We ran r²SCAN on Na2S (space group No. 160) and found that its maximum longitudinal piezoelectric modulus e_max is 0.84 C m⁻², its maximum longitudinal piezoelectric charge constant is 25.8 pC/N, its maximum longitudinal piezoelectric voltage coefficient is 240.3 mV m/N, its maximum shear-mode piezoelectric charge constant among all cuts is 18.8 pC/N, its piezoelectric d coefficient for hydrostatic loading is 24.4 pC/N and its maximum longitudinal thickness-mode coupling k_t² is 19.9 %.